Computed values

r2SCAN+U gives Ta$_{4}$Cu$_{2}$O$_{11}$ [#20] a total magnetic moment of 0.00 μB per formula unit. PBE gives Cu$_{2}$OsTa$_{3}$Si$_{3}$ [#38] a net magnetic moment per f.u. of 0.00 Bohr magnetons. PBEsol gives europium polonide (EuPo) [#225] a total spin moment per formula unit of 6.99 μB. r2SCAN+D4 gives pyrophyllite dehydroxylate (Al$_{2}$Si$_{4}$O$_{11}$) a net magnetic moment of 0.00 μB per formula unit. PBEsol gives GaIrV$_{3}$Te$_{8}$ [#160] (remark: another spin order may be lower) a magnetic moment per formula unit of 1.50 μB. r2SCAN+rVV10 predicts that Ca2SeI2 [R-3m] has a magnetic moment per formula unit of 0.00 μB. PBE gives VOF [R-3m] (remark: another spin order may be lower) a total magnetic moment per formula unit of 2.00 μB. PBEsol gives LaCrO3 (lanthanum chromium oxide) [Imma] a magnetic moment per formula unit of 0.00 μB. r2SCAN predicts that W$_{2}$Ba$_{3}$O$_{9}$ [#167] has a magnetic moment of 0.00 μB per formula unit. r2SCAN gives Pt$_{4}$VBa$_{3}$ [#217] (remark: the magnetic order is undecided) a total magnetic moment of 0.00 μB/formula unit. r2SCAN+rVV10 gives Al$_{2}$Fe$_{3}$Si$_{3}$ [#2] a total spin moment per formula unit of 0.00 μB. r2SCAN predicts that AlRh$_{3}$Sc [#12] has a net magnetic moment per f.u. of 0.00 Bohr magnetons. r2SCAN predicts that Cd2SnO4 [Pbam] has a total spin moment of 0.00 μB per formula unit. PBE gives CoMnTe$_{2}$ [#164] (remark: doubtful) a total magnetic moment of 5.15 μB/formula unit. r2SCAN predicts that Cs3K2ScF9 [P-3m1] has a total spin moment of 1.00 μB per formula unit. r2SCAN+U gives CrKCl$_{3}$ [#62] a total spin moment of 4.0 μB per formula unit.